DFT results

ordered Cs₀.₂₅Rb₀.₇₅Cl (Im-3m, no. 229) by PBEsol -> cell volume (16 atoms) 490.6 Å³
CaZnSn (P63/mmc) by r2SCAN -> cell volume (Z = 2) 150.2 Å³
Sr7Bi2Sn23O32 (P1) by HSE06 -> cell volume (64 atoms) 1220 Å³
Ge2 Ti1 V2 W1 (P4mm, no. 99) by SCAN -> cell volume 86.40 Å³, number of formula units Z 1
Ag2 F8 Zn3 (C2/m, no. 12) by r2SCAN -> cell volume (Z = 2) 360.4 Å³
Mo3 O10 Rb2 (C2/c, no. 15) by r2SCAN -> cell volume 1059 Å³, number of atoms in the cell 60, volume per atom 17.65 Å³
Mn1 O8 Sn2 Ta1 (Cmmm, no. 65) by r2SCAN -> cell volume (24 atoms) 277.4 Å³
Au2CuGe3 (P-3m1) by PBE -> cell volume (Z = 2) 225.7 Å³
AuCaBi (F-43m) by MS0 -> cell volume 326.2 Å³, number of atoms in the cell 12
Cu2 Se1 (Cmcm, no. 63) by r2SCAN -> cell volume (Z = 4) 214.0 Å³
RhIr2Al4 (R-3m) by r2SCAN -> cell volume (hexagonal axes, 21 atoms) 309.8 Å³
Br1 Cs1 I1 (Cm, no. 8) by MACE-MPA-0 (machine-learned potential) -> cell volume 1325 Å³, number of atoms in the cell 24
Lu1 O4 V1 (Cmcm, no. 63) by r2SCAN -> cell volume (Z = 4) 343.0 Å³
Sr2TiGeO6 (Fm-3m) by r2SCAN -> cell volume (Z = 4) 457.6 Å³
Mo3 S5 Te1 (P3m1, no. 156) by rev-vdW-DF2 -> cell volume 168.7 Å³, number of formula units Z 1
Au1 Li2 P1 Se4 (I-42m, no. 121) by PBEsol -> cell volume 359.2 Å³, number of formula units Z 2, volume per atom 22.45 Å³
N3 Nb1 Ta1 V1 (P3m1, no. 156) by PET-OMAD-S (machine-learned potential) -> cell volume (6 atoms) 59.73 Å³
Sr2PrCr3O8 (P4/mmm) by PBE+U -> cell volume 184.1 Å³, number of atoms in the cell 14, volume per atom 13.15 Å³
Ag3 Na1 Se4 Zr1 (P-43m, no. 215) by PET-OMAD-S (machine-learned potential) -> cell volume 241.8 Å³, number of formula units Z 1
V1 W3 (Fm-3m, no. 225) by HSE06 -> cell volume 241.5 Å³, number of atoms in the cell 16, volume per atom 15.09 Å³
Ag12 O16 P2 Rh1 W1 (F23, no. 196) by r2SCAN -> cell volume 1823 Å³, number of atoms in the cell 128, volume per atom 14.24 Å³
NbMoN2 (Pmm2) by r2SCAN+rVV10 -> cell volume 42.12 Å³, number of atoms in the cell 4, volume per atom 10.53 Å³
Al1 As1 B5 N5 (P-6m2, no. 187) by r2SCAN+D3(BJ) -> cell volume (12 atoms) 135.0 Å³, volume per atom 11.25 Å³
Cu1 Ga5 Pd6 (P2/m, no. 10) by r2SCAN -> cell volume 171.6 Å³, number of atoms in the cell 12